{"compound": "Sr2Zn5Ga3", "space_group": "#115", "method": "DFT-r2SCAN", "electric field gradient V_zz at Sr [×10²¹ V/m²]": 2.22, "EFG asymmetry parameter η at the Sr site": 0.48, "absolute value of eQV_zz/h at the strontium nucleus [MHz]": 16.3, "highest pure quadrupole resonance frequency of strontium [MHz]": 2.67}
{"compound": "ZnGaAlTe4", "space_group": "I-4", "method": "r²SCAN+rVV10", "electric field gradient V_zz at Te [×10²¹ V/m²]": -27.1, "EFG asymmetry parameter η at the Te site": 0.65}
{"compound": "CaNiZn", "space_group": "#194", "method": "DFT-r2SCAN", "electric field gradient V_zz at Ca [×10²¹ V/m²]": -1.70, "EFG asymmetry parameter η at the Ca site": 0.00, "absolute value of eQV_zz/h at the calcium nucleus [MHz]": 1.68, "highest pure quadrupole resonance frequency of calcium [MHz]": 0.359, "electric field gradient V_zz at Ni [×10²¹ V/m²]": 1.17, "EFG asymmetry parameter η at the Ni site": 0.00}
{"compound": "C18H18ClNO", "space_group": "#2", "method": "r²SCAN+rVV10", "electric field gradient V_zz at O [×10²¹ V/m²]": -15.4, "EFG asymmetry parameter η at the O site": 0.16, "absolute value of eQV_zz/h at the oxygen nucleus [MHz]": 9.53, "highest pure quadrupole resonance frequency of oxygen [MHz]": 2.85, "electric field gradient V_zz at N [×10²¹ V/m²]": -6.32, "EFG asymmetry parameter η at the N site": 0.62}
{"compound": "BaAgAsS3", "space_group": "#12", "method": "r²SCAN+rVV10", "electric field gradient V_zz at As [×10²¹ V/m²]": -19.4, "EFG asymmetry parameter η at the As site": 0.14, "absolute value of eQV_zz/h at the arsenic nucleus [MHz]": 146, "highest pure quadrupole resonance frequency of arsenic [MHz]": 73.3}
{"compound": "C22H22MnN8O6S2", "space_group": "#2", "method": "r²SCAN+rVV10", "electric field gradient V_zz at Mn [×10²¹ V/m²]": 6.06, "EFG asymmetry parameter η at the Mn site": 0.03, "absolute value of eQV_zz/h at the manganese nucleus [MHz]": 48.3, "highest pure quadrupole resonance frequency of manganese [MHz]": 14.5, "electric field gradient V_zz at S [×10²¹ V/m²]": 1.02, "EFG asymmetry parameter η at the S site": 0.73}
{"compound": "Ag2CuI3", "space_group": "Cmc21", "method": "r²SCAN+rVV10", "electric field gradient V_zz at Ag [×10²¹ V/m²]": -0.40, "EFG asymmetry parameter η at the Ag site": 0.76, "electric field gradient V_zz at Cu [×10²¹ V/m²]": -0.162, "EFG asymmetry parameter η at the Cu site": 0.98, "absolute value of eQV_zz/h at the copper nucleus [MHz]": 0.863, "highest pure quadrupole resonance frequency of copper [MHz]": 0.496}
{"compound": "ScNiAlN", "space_group": "#129", "method": "DFT-r2SCAN", "electric field gradient V_zz at Sc [×10²¹ V/m²]": 0.07, "EFG asymmetry parameter η at the Sc site": 0.00, "absolute value of eQV_zz/h at the scandium nucleus [MHz]": 0.367, "highest pure quadrupole resonance frequency of scandium [MHz]": 0.079, "electric field gradient V_zz at Ni [×10²¹ V/m²]": 4.31, "EFG asymmetry parameter η at the Ni site": 0.00}
{"compound": "Tb2Ti2O7", "space_group": "#227", "method": "DFT-r2SCAN", "electric field gradient V_zz at Ti [×10²¹ V/m²]": 4.20, "EFG asymmetry parameter η at the Ti site": 0.00, "absolute value of eQV_zz/h at the titanium nucleus [MHz]": 25.1, "highest pure quadrupole resonance frequency of titanium [MHz]": 5.37}
{"compound": "Zr6Co7Al16", "space_group": "#225", "method": "DFT-r2SCAN", "electric field gradient V_zz at Zr [×10²¹ V/m²]": 7.75, "EFG asymmetry parameter η at the Zr site": 0.00, "absolute value of eQV_zz/h at the zirconium nucleus [MHz]": 33.0, "highest pure quadrupole resonance frequency of zirconium [MHz]": 9.89}
{"compound": "La2CoCuC", "space_group": "P4/mmm", "method": "DFT-r2SCAN", "electric field gradient V_zz at La [×10²¹ V/m²]": -31.8, "EFG asymmetry parameter η at the La site": 0.14, "absolute value of eQV_zz/h at the lanthanum nucleus [MHz]": 158, "highest pure quadrupole resonance frequency of lanthanum [MHz]": 33.9, "electric field gradient V_zz at Co [×10²¹ V/m²]": -8.84, "EFG asymmetry parameter η at the Co site": 0.00}
{"compound": "GdMnCl6", "space_group": "C2", "method": "r²SCAN+U+rVV10", "electric field gradient V_zz at Gd [×10²¹ V/m²]": 8.08, "EFG asymmetry parameter η at the Gd site": 0.23, "absolute value of eQV_zz/h at the gadolinium nucleus [MHz]": 248, "highest pure quadrupole resonance frequency of gadolinium [MHz]": 125, "electric field gradient V_zz at Mn [×10²¹ V/m²]": 5.23, "EFG asymmetry parameter η at the Mn site": 0.07}